Calculated properties

Task: estimate the DFT (r2SCAN) result for LaMnAsH in P4/nmm.
Answer: conventional cell volume (Z = 2) 143.2 Å³

Task: estimate the DFT-PBEsol result for TlAlTe2 in I4/mcm, tetragonal.
Answer: unit cell volume (Z = 4) 477.0 Å³

Q: What does DFT-PBEsol give for Pd3Se2 in Cmcm, orthorhombic?
A: The unit cell volume (Z = 4) is 335.5 Å³.

Task: estimate the DFT (r2SCAN) result for NaSbTe2 in R3m, rhombohedral.
Answer: cell volume (hexagonal axes) 387.7 Å³ and number of atoms in the cell 12

Q: What does DFT (r2SCAN) give for Tb2MoSi2 in C2/m, monoclinic?
A: The volume of the unit cell (20 atoms) is 412.2 Å³.

Task: estimate the DFT (r2SCAN) result for BaMgO2 in P3_121, trigonal.
Answer: volume of the unit cell 203.7 Å³ and number of formula units Z 3

Task: estimate the MACE-MPA-0 (machine-learned potential) result for VTaO4 in P2_1, monoclinic.
Answer: unit-cell volume 128.4 Å³ and number of formula units Z 2

Task: estimate the DFT (r2SCAN) result for PtPd in I4_1/amd, tetragonal.
Answer: cell volume V (8 atoms) 120.4 Å³ and volume per atom 15.05 Å³

Q: What does HISS give for Mn4Pd3Ni in P4/mmm?
A: The unit cell volume (8 atoms) is 121.1 Å³ and the volume per atom is 15.14 Å³.

Task: estimate the PET-OMat-S (machine-learned potential) result for BiTiO3 in R3m, rhombohedral.
Answer: volume of the conventional unit cell (hexagonal axes, 15 atoms) 194.4 Å³

Task: estimate the hybrid DFT (HSE06) result for Pb3Sn2S2Te3 in R3m, rhombohedral.
Answer: volume of the unit cell (hexagonal axes, 30 atoms) 911.4 Å³

Q: What does DFT-PBEsol give for EuZnGeS4 in Fddd?
A: The unit cell volume is 4827 Å³ and the number of formula units Z is 32.

Task: estimate the DFT-PBEsol result for PdNi3Ge4 in Pm, monoclinic.
Answer: cell volume 110.4 Å³ and number of atoms in the cell 8

Task: estimate the DFT (r2SCAN) result for NiRhO4 in P2/m, monoclinic.
Answer: cell volume 57.18 Å³ and number of formula units Z 1

Q: What does DFT-PBEsol give for Hf3B5Bi in P-6m2, hexagonal?
A: The volume of the conventional unit cell (Z = 2) is 228.2 Å³ and the volume per atom is 12.68 Å³.

Q: What does DFT (r2SCAN) give for Y2Au3Si in Pmm2, orthorhombic?
A: The unit-cell volume is 125.6 Å³, the number of formula units Z is 1 and the volume per atom is 20.93 Å³.